Formula, Symmetry, Functional, Result
Ga4TeSeS2, "R3m, No. 160", rVV10, G_Hill 16.89 GPa; modulus of elasticity (Hill average) 43.02 GPa; elastic constant C11 85.49 GPa; elastic constant C12 22.57 GPa; elastic constant C13 13.76 GPa
ordered CdSe0.8Te0.2, "R-3m, No. 166", PET-MAD-S 1.6 (machine-learned potential), G_Hill 28.77 GPa; modulus of elasticity (Hill average) 74.52 GPa; elastic constant C11 96.52 GPa; elastic constant C12 40.68 GPa; elastic constant C13 43.65 GPa; elastic constant C33 96.73 GPa
ZnB2GeO6, R-3, MACE-MPA-0 (machine-learned potential), G_Hill 79.10 GPa; modulus of elasticity (Hill average) 203.8 GPa; elastic constant C11 364.3 GPa; elastic constant C12 119.6 GPa; elastic constant C13 72.37 GPa; elastic constant C33 234.8 GPa
ScInCS, "P2/m, No. 10", PET-MAD-S 1.6 (machine-learned potential), G_Hill 74.07 GPa; modulus of elasticity (Hill average) 183.9 GPa; Poisson's ratio ν_H in the Hill approximation 0.241; longitudinal wave velocity of the polycrystalline aggregate 6.405 km s⁻¹; polycrystalline transverse sound velocity 3.740 km s⁻¹; Debye temperature from elastic constants 490.3 K
KBa2InBr6, "R3, No. 146", MACE-MPA-0 (machine-learned potential), G_Hill 4.16 GPa; modulus of elasticity (Hill average) 11.50 GPa; elastic constant C11 23.09 GPa; elastic constant C12 16.09 GPa; elastic constant C13 13.19 GPa; elastic constant C33 17.52 GPa
ScInSb2Se6, Pm, rVV10, G_Hill 15.81 GPa; modulus of elasticity (Hill average) 41.32 GPa; maximum zone-centre vibrational frequency of the computational cell 235.3 1/cm; enthalpy of mixing ΔH_mix from the P21/m end members ScSbSe3 and InSbSe3 5.012 meV atom⁻¹; Poisson's ratio ν_H in the Hill approximation 0.307
In4PAs2Sb, I-4, DFT-PBEsol, G_Hill 25.60 GPa; modulus of elasticity (Hill average) 66.32 GPa; elastic constant C11 76.59 GPa; elastic constant C12 42.76 GPa; elastic constant C13 42.85 GPa; elastic constant C33 76.46 GPa
Sn2GePb2, R-3m, PET-MAD-S 1.6 (machine-learned potential), G_Hill 18.02 GPa; modulus of elasticity (Hill average) 47.11 GPa; elastic constant C11 66.92 GPa; elastic constant C12 29.10 GPa; elastic constant C13 26.05 GPa; elastic constant C33 70.66 GPa
La2YLi3O6, C2/m, SevenNet-l3i5 (machine-learned potential), G_Hill 23.82 GPa; modulus of elasticity (Hill average) 65.50 GPa; Poisson's ratio ν_H in the Hill approximation 0.375; longitudinal wave velocity of the polycrystalline aggregate 5.537 km s⁻¹; polycrystalline transverse sound velocity 2.476 km s⁻¹; Debye temperature from elastic constants 322.0 K
InSbO3, "R3m, No. 160", PET-OMat-S (machine-learned potential), G_Hill 21.43 GPa; modulus of elasticity (Hill average) 58.28 GPa; elastic constant C11 142.4 GPa; elastic constant C12 87.38 GPa; elastic constant C13 32.03 GPa; elastic constant C33 84.66 GPa
K2TaNbO6, "Fm-3m, No. 225", DFT-HSE06, G_Hill 133.5 GPa; modulus of elasticity (Hill average) 329.9 GPa; enthalpy of mixing ΔH_mix from the Pm-3m end members KTaO3 and KNbO3 0.375 meV atom⁻¹; Poisson's ratio ν_H in the Hill approximation 0.235; longitudinal wave velocity of the polycrystalline aggregate 8.099 km s⁻¹; polycrystalline transverse sound velocity 4.764 km s⁻¹
Fr3Ag3Sb2, "R-3m, No. 166", DFT-HSE06, G_Hill 5.28 GPa; modulus of elasticity (Hill average) 14.20 GPa; elastic constant C11 23.35 GPa; elastic constant C12 8.66 GPa; elastic constant C13 11.14 GPa; elastic constant C33 29.72 GPa
AgIn3Ga2S4Se4, "P-4, No. 81", PET-OMat-S (machine-learned potential), G_Hill 15.69 GPa; modulus of elasticity (Hill average) 40.02 GPa; maximum zone-centre vibrational frequency of the computational cell 312.2 1/cm; enthalpy of mixing ΔH_mix from the P-42m end members AgIn5S4Se4 and AgGa5S4Se4 1.306 meV atom⁻¹; Poisson's ratio ν_H in the Hill approximation 0.276; longitudinal wave velocity of the polycrystalline aggregate 3.319 km s⁻¹
Y2PdPtAs2, Pmc21, MACE-MPA-0 (machine-learned potential), G_Hill 38.97 GPa; modulus of elasticity (Hill average) 104.2 GPa; maximum zone-centre vibrational frequency of the computational cell 218.2 1/cm; Poisson's ratio ν_H in the Hill approximation 0.337; longitudinal wave velocity of the polycrystalline aggregate 4.303 km s⁻¹; polycrystalline transverse sound velocity 2.133 km s⁻¹
Pd3RuSi8, "Pm-3m, No. 221", SevenNet-0 (machine-learned potential), G_Hill 10.34 GPa; modulus of elasticity (Hill average) 30.22 GPa; elastic constant C11 150.6 GPa; elastic constant C12 118.0 GPa; elastic constant C44 7.57 GPa; Poisson's ratio ν_H in the Hill approximation 0.461
Pb3Sn2SeTe4, "R-3m, No. 166", MACE-MPA-0 (machine-learned potential), G_Hill 20.23 GPa; modulus of elasticity (Hill average) 51.61 GPa; elastic constant C11 64.15 GPa; elastic constant C12 20.95 GPa; elastic constant C13 30.11 GPa; elastic constant C33 54.78 GPa